Calculated properties

* defect chalcopyrite zinc aluminum telluride, at 300 K: r2SCAN+rVV10 phonon thermal conductivity in the a direction inside one 100 nm grain 3.3 W m⁻¹ K⁻¹, lattice thermal conductivity along the b axis within a single 100 nm grain 3.3 W m⁻¹ K⁻¹, c-axis lattice thermal conductivity of a single 100 nm grain 3.4 W m⁻¹ K⁻¹
* tetragonal In5RuLu in No. 123: DFT-PBEsol (remark: without LO-TO splitting) highest-frequency Γ mode without LO–TO splitting 209 cm^-1
* tetragonal Rh4Sc5La in No. 123: DFT-r2SCAN mean Bader charge on lanthanum atoms -0.25 e, mean Bader charge on scandium atoms 1.45 e, mean Bader charge on rhodium atoms -1.75 e
* cubic ordered Sr0.5Ca0.5Pt2 in No. 216: DFT-r2SCAN (remark: metallic, and in good metals electrons carry most of the heat) K/G 2.37, longitudinal speed of sound 4.09 km s⁻¹, transverse speed of sound 2.12 km s⁻¹, Debye-averaged speed of sound 2.38 km s⁻¹, θD 264 K, minimum phonon thermal conductivity 0.64 W m⁻¹ K⁻¹
* Si7C7H9 in Cm: DFT-r2SCAN V/N 11 Å³/atom
* tetragonal Ru5TaTi4 in No. 123: DFT-r2SCAN enthalpy of formation -0.8 eV/atom
* trigonal Al2Au2MgLa in No. 164: DFT-r2SCAN plasma energy 4.77 eV, rms Fermi velocity ⟨v_F²⟩^(1/2) 6.13 ×10⁵ m/s, ρ0 × λ 13.9 ×10⁻¹⁶ Ω m², smallest principal plasma frequency 3.19 eV, ħω_p (max) 5.39 eV, ρ × λ (best axis) 11.2 ×10⁻¹⁶ Ω m²
* monoclinic ordered NiGe0.75Si0.25 in No. 11: DFT-r2SCAN enthalpy of formation -0.3 eV/atom
* BaSi/Si (100) contact: DFT-r2SCAN interfacial energy γ 0.48 J/m²
* amorphous Ge–Te–Se (14 at.% Ge, 73 at.% Te and 13 at.% Se): r2SCAN with HSE06's shift (remark: a learned potential made the glass; this method failed a lab check: Tauc gap, between like materials) calculated Tauc gap 0.696 eV
* orthorhombic ordered Zr0.5Ti0.5MnCo in No. 44, 1 + 1 superlattice: DFT-r2SCAN (remark: doubtful: it relaxed to a cell whose proportions differ from the given one's by over 8%) Voigt-Reuss-Hill Poisson ratio ν_VRH 0.236, longitudinal wave speed cL in a polycrystal 5.818 km s⁻¹, speed of sound (shear waves, polycrystal) 3.420 km s⁻¹, Debye characteristic temperature from elastic data 464.0 K
* orthorhombic ordered Cd0.6Hg0.4S0.2Te0.8 in No. 44: r2SCAN+SOC (remark: doubtful: it includes the strain energy of another functional's geometry) enthalpy of formation -0.5 eV/atom
* orthorhombic Ca4N2S in No. 63: r2SCAN + spin-orbit coupling 900 K thermoelectric power (TEP) without doping -387 uV/K
* MgCl2 (0001) on top of Cu3TaS4 (110): r2SCAN+rVV10 work of separation per unit area 0.170 J/m², shortest distance across the interface 2.39 angstrom, dipole potential step across the interface -0.985 eV
* trigonal CrAlZn3N4 in No. 156: DFT-r2SCAN ρ 5.71 g/cc, ΔE vs. competing phases 125 meV per atom, cohesive energy 3.87 eV/atom
* trigonal H2P2ZrO6 in No. 147: rVV10 harmonic average of the effective mass of holes over crystal directions 3.321 m_0
* NiPd2Se in Cmcm, double counting: fixed, bands: pbesol, kelvin: 600: PBEsol+DMFT at 600 K with a fixed double counting relative DMFT spectral weight of the magnetic ions at the poorer gap edge (taken as 0 for no gap or a gap set by a wide band) 0.00 %
* tetragonal TiMgCu2Se4 in No. 121, conduction-band electrons: r2SCAN + spin-orbit coupling (remark: The undoped crystal's own electrons and holes change the coefficient by 10 μV/K or more up to 10¹⁹ per cm³ at 900 K, and the second set's often at heavier doping and lower temperature too. Those values hang on the gap, and on giving electrons and holes the same relaxation time. r2SCAN usually makes a gap too narrow. HSE06 gives these bands a gap of 1.71 eV) thermopower S with 1e+18 carriers/cm³ at 300 K -516 uV/K, thermopower S with 1e+19 carriers/cm³ at 300 K -323 uV/K, thermopower S with 1e+20 carriers/cm³ at 300 K -162 uV/K, thermopower S with 1e+21 carriers/cm³ at 300 K -59 uV/K
* tetragonal HfCs4Te4 in No. 121: r2SCAN+rVV10 mh* (ab plane) 4.1 m_0, hole eff. mass (c direction) 2.2 m_0
* triclinic C12H12CdCl2N2O2 in No. 2, conduction-band electrons: r2SCAN + spin-orbit coupling thermopower S with 1e+18 carriers/cm³ at 600 K -682 uV/K, thermopower S with 1e+19 carriers/cm³ at 600 K -484 uV/K, thermopower S with 1e+20 carriers/cm³ at 600 K -286 uV/K, thermopower S with 1e+21 carriers/cm³ at 600 K -92 uV/K
* AlPO4 in P21: DFT-r2SCAN maximum longitudinal piezoelectric stress coefficient 0.14 C/m2, maximum d33 over all directions 2.5 pC/N, largest piezoelectric shear constant d 6.7 pC/N, hydrostatic piezoelectric strain coefficient (magnitude) 1.1 pC/N, maximum longitudinal g coefficient 72.0 mV m/N, max. coupling kt² 1.0 %
* ZrMoAl6 in P4/mmm, neutral Mo vacancy, 32-atom cell: DFT-r2SCAN density of states within about 0.4 eV of the Fermi energy 0.259 states/eV per atom
* tetragonal Ir2TiY in No. 123: DFT-PBEsol enthalpy of formation -0.8 eV/atom
* CaBr2 (010)/Ba3SiO5 (110) heterointerface: r2SCAN+rVV10 with HSE06 band edges VBO (CaBr2 − Ba3SiO5) -1.25 eV, CBO (CaBr2 − Ba3SiO5) -0.31 eV